First-principles data

Task: estimate the r2SCAN+rVV10 result for tetragonal As2 Ba4 Bi1 in I-42d.
Answer: average interband contribution to Im(ε) in the 800–2500 nm range 6.3